At the r2SCAN+U level, Cl6KNaNp in P-31c, no. 163 shows a theoretical least direct gap of 2.48 eV and a theoretical band gap with spin-orbit coupling of 2.26 eV.

At the r2SCAN meta-GGA level, Au3Mg2 in I4/mmm, no. 139 shows a unscreened plasma energy of free electrons of 7.27 eV, a least unscreened plasma energy over polarisations of 6.59 eV, a plasmonic quality −ε1/ε2 at 633 nm of 1.7, a sunlight absorbed by an opaque piece of 20 %, a daylight through a 10 nm film of 31 % and a width of hyperbolic range of 0.00 eV.